{"compound": "CaIr₂As₂", "space_group": "P4/nmm", "method": "r2SCAN", "EFG V_zz (Ca) [×10²¹ V/m²]": 0.49, "asymmetry parameter of the electric field gradient at Ca": 0.00, "magnitude of C_Q(Ca) [MHz]": 0.484, "maximum calcium nuclear quadrupole resonance (NQR) frequency [MHz]": 0.104}
{"compound": "Mo₂C", "space_group": "P-3m1", "method": "LAK", "mean density of states in a window of roughly ±0.2 eV centred on E_F [states/eV per atom]": 0.487, "mean carrier speed at the Fermi energy [10⁵ m/s]": 6.304}
{"compound": "YMo2N5", "space_group": "P-1", "method": "r2SCAN", "largest site-resolved magnetic moment [Bohr magnetons]": 0.23, "saturation magnetization [T]": 0.00, "magnitude of the spin polarization at the Fermi level [%]": 0.00, "energy change from FM to the most stable non-FM ordering [meV per magnetic atom]": -9}
{"compound": "Zr₄Cu₂In₅", "space_group": "P2/m", "method": "r2SCAN", "average volume per atom [Å3/atom]": 20.4}
{"compound": "BaAsF₅", "space_group": "P-1", "method": "r2SCAN", "frequency of the most intense IR-active phonon [cm-1]": 202, "maximum IR mode intensity [km/mol]": 434, "total IR intensity [km/mol]": 1947, "wavenumber of the highest-lying longitudinal polar phonon [cm-1]": 642}
{"compound": "La₂SI₂", "space_group": "R-3m", "method": "r²SCAN+rVV10", "plasma energy [eV]": 1.56, "RMS Fermi velocity [×10⁵ m/s]": 3.15, "interconnect figure of merit ρλ [×10⁻¹⁶ Ω m²]": 72.4, "plasma frequency along the direction where it is lowest [eV]": 0.14, "ω_p,max [eV]": 1.91, "resistivity scaling figure of merit ρλ for the best axis [×10⁻¹⁶ Ω m²]": 48.4}
{"compound": "half-Heusler HfPtSn", "method": "r2SCAN", "⟨ħω_LO⟩ [meV]": 23}
{"compound": "La2AsSe", "space_group": "P4/mmm", "method": "r2SCAN", "average volume per atom [Å3/atom]": 29.1}
{"compound": "TaNi₅", "space_group": "P-62m", "system": "-4.5% [0001] uniaxial strain", "method": "r²SCAN+SOC", "average volume per atom [Å3/atom]": 11.3}
{"compound": "Co(0001) on BaO(110) (rock salt structure)", "method": "r²SCAN+rVV10", "remark": "this method failed a lab check: a work of adhesion's change between two substrates", "work of separation W_sep [J/m2]": 1.24, "min(W_sep, 2γ_metal) [J/m2]": 1.24, "angle of contact [°]": 121}
{"compound": "La₂MnRh₄Ge₃", "space_group": "P-4m2", "method": "r2SCAN", "largest local spin moment inside an integration sphere [Bohr magnetons]": 3.77}
{"compound": "galena (PbS)", "method": "r²SCAN+rVV10", "elastic stiffness constant C11 [GPa]": 149, "elastic stiffness constant C12 [GPa]": 16.7, "elastic stiffness constant C44 [GPa]": 20.1, "measured": "C11 127 GPa (rock salt, 300 K), C12 29.8 GPa (300 K), C44 25 GPa (single crystal)"}